tetragonal dizinc titanate, Zn_i, at the defect's most favorable μ limit by r2SCAN with HSE06 band edges (remark: further charges may be stable) → formation energy E_f of the defect with charge +2 for a Fermi level at the top of the valence band -3.56 eV
CsAg5Te3 (P42/mnm), Ni on Ag's site, site 8i at 0.01 0.4 0, in the growth that favours it most by r2SCAN+rVV10 with HSE06 band edges → formation energy E_f of the defect with charge +1 for a Fermi level at the top of the valence band 0.78 eV, formation energy E_f of the defect with charge 0 for a Fermi level at the top of the valence band 0.83 eV, formation energy E_f of the defect with charge -1 for a Fermi level at the top of the valence band 1.41 eV
lanthanum silver oxysulfide (#129), V_S, at the defect's most favorable μ limit by r2SCAN with HSE06 band edges (remark: further charges may be stable; The perfect crystal gains by a distortion that a defect or a carrier set off in another calculation, so it is probably unstable at 0 K, and these numbers are for the undistorted form) → formation energy E_f of the defect with charge +2 for a Fermi level at the top of the valence band 0.03 eV, formation energy E_f of the defect with charge +1 for a Fermi level at the top of the valence band 0.87 eV, formation energy E_f of the defect with charge 0 for a Fermi level at the top of the valence band 1.71 eV
orthorhombic vanadia (#59), Li_i, at the defect's most favorable μ limit by r2SCAN+rVV10 with HSE06 band edges (remark: further charges may be stable) → formation energy E_f of the defect with charge +1 for a Fermi level at the top of the valence band -2.20 eV, formation energy E_f of the defect with charge 0 for a Fermi level at the top of the valence band 0.63 eV
Cu2HfTe2S (C2/m), S on Te's site, site 4i at 0.07 0 0.79, in the growth that favours it most by r2SCAN with HSE06 band edges → formation energy E_f of the defect with charge 0 for a Fermi level at the top of the valence band 0.24 eV
Sr2SmSbO6 (P21/c), Pm on Sm's site, in the growth that favours it most by r2SCAN with HSE06 band edges (remark: further charges may be stable) → formation energy E_f of the defect with charge 0 for a Fermi level at the top of the valence band -0.10 eV
orthorhombic lanthanum rhodium oxide, V_La, at the defect's most favorable μ limit by r2SCAN with HSE06 band edges → formation energy E_f of the defect with charge -3 for a Fermi level at the top of the valence band 5.46 eV
1T-zirconium disulphide (#164), Ni_Zr, at the defect's most favorable μ limit by r2SCAN+rVV10 with HSE06 band edges (remark: further charges may be stable) → formation energy E_f of the defect with charge 0 for a Fermi level at the top of the valence band 1.92 eV, formation energy E_f of the defect with charge -1 for a Fermi level at the top of the valence band 2.70 eV, formation energy E_f of the defect with charge -2 for a Fermi level at the top of the valence band 3.59 eV
Cs2RbGe2Br7 (C2/m), thulium replacing germanium, in equilibrium with the phases into which the crystal would decompose by r2SCAN+rVV10 with HSE06 band edges → formation energy E_f of the defect with charge +1 for a Fermi level at the top of the valence band 0.32 eV, formation energy E_f of the defect with charge 0 for a Fermi level at the top of the valence band 2.07 eV, formation energy E_f of the defect with charge -1 for a Fermi level at the top of the valence band 4.35 eV
TlAlGeS3 (#11), Ga_Ge, at the defect's most favorable μ limit by r2SCAN with HSE06 band edges → formation energy E_f of the defect with charge -1 for a Fermi level at the top of the valence band 1.26 eV
orthorhombic perovskite yttrium orthoscandate, Cl_O, growth environment most conducive to this defect, lattice site 4c (0.44, 0.25, 0.63) by r2SCAN with HSE06 band edges (remark: further charges may be stable) → formation energy E_f of the defect with charge +1 for a Fermi level at the top of the valence band -2.37 eV
Cu2In2TeS3 (#5), V_S, growth environment most conducive to this defect, lattice site 4c (0.25, 0.73, 0.73) by r2SCAN with HSE06 band edges → formation energy E_f of the defect with charge 0 for a Fermi level at the top of the valence band 1.01 eV, formation energy E_f of the defect with charge -1 for a Fermi level at the top of the valence band 2.50 eV, formation energy E_f of the defect with charge -2 for a Fermi level at the top of the valence band 4.02 eV